First-principles data

Task: estimate the r²SCAN + spin-orbit coupling result for Sc2Mo3Si4 [Pnma] (remark: The undoped crystal's own electrons and holes change the coefficient by 10 μV/K or more up to 10²¹ per cm³ at 300 K, up to 10²¹ at 600 K and up to 10²¹ at 900 K, and the second set's often at heavier doping and lower temperature too. Those values, of which some even have their sign reversed, hang on the overlap, and on giving electrons and holes the same relaxation time. HSE06 gives these bands no gap).
Answer: intrinsic S at 300 K 10 μV K⁻¹, intrinsic S at 600 K -4 μV K⁻¹ and intrinsic S at 900 K -14 μV K⁻¹

Q: What does r²SCAN give for Cs2AgF5 [P4/mmm]?
A: The volume magnetization μ0M is 0.057 T and the spin polarization at the Fermi level is 87 %.

Experiment gives Ag8GeS6 (Pna21) a band gap of 1.39 eV (single crystal, photocurrent quantum yield spectra).
Q: What does HSE give for argyrodite Ag8GeS6 (geometry optimized with r2SCAN)?
A: The calculated VBM–CBM gap is 1.55 eV.

Q: What does r²SCAN give for TmWO4Br [P-1]?
A: The m*h,a is 0.38 m_0.

Q: What does r²SCAN give for triclinic LiK2IF6 [P-1]?
A: The average Bader charge of K is 0.89 e, the average Bader charge of Li is 0.92 e, the average Bader charge of I is 1.89 e and the average Bader charge of F is -0.77 e.

Q: What does r²SCAN+U and HSE06 give for tetragonal PdMn2Cs4F12 [I41/amd]?
A: The static relative permittivity is 6.4.

Task: estimate the r²SCAN result for orthorhombic NiCo6Ti5 [Immm].
Answer: volume per atom 12.3 A^3/atom

Task: estimate the PET-OMat-S+D3(BJ) (machine-learned potential) result for rhombohedral YInSc2N4 [R-3m].
Answer: elastic tensor component C44 103.4 GPa, Poisson's ratio (Voigt–Reuss–Hill average) 0.238, longitudinal acoustic velocity (polycrystalline average) 7.548 km/s, transverse elastic wave velocity in the polycrystal 4.425 km/s and ΘD (elastic) 631.5 K

Q: What does r²SCAN give for orthorhombic SnAu10Ba [Pmmm]?
A: The Fermi-level DOS projected onto Ba 5d orbitals (per eV per Ba atom) is 0.38, the Fermi-level DOS projected onto Au 5d orbitals (per eV per Au atom) is 0.095, the Fermi-level DOS projected onto Sn 5s orbitals (per eV per Sn atom) is 0.068 and the Fermi-level DOS projected onto Sn 5p orbitals (per eV per Sn atom) is 1.14.

Task: estimate the r²SCAN+rVV10 result for LaNiO3 [R-3c].
Answer: electronic DOS in a window of about ±0.4 eV centered on the Fermi energy 0.269 states/eV per atom

Q: What does r²SCAN+rVV10 give for monoclinic SrSe2 [C2/c]?
A: The modulus of rigidity is 18.6 GPa, the Young's modulus E is 48.3 GPa, the Poisson coefficient is 0.30, the mass per unit volume is 4.72 g/cm3, the bulk modulus B is 39.5 GPa and the universal anisotropy index A^U is 1.1.

Q: What does rev-vdW-DF2 give for the (110) surface of La2InGa [Fm-3m] (16.2 Å film)?
A: The workfunction is 3.20 eV.